First-principles data

compound & symmetry & theory & average Bader volume of Rb [Å³] & average Bader volume of I [Å³] & average Bader volume of Cl [Å³] \\
\hline
Rb6ICl5 & C2/m & r²SCAN+rVV10 & 29.3 & 58.6 & 40.9 \\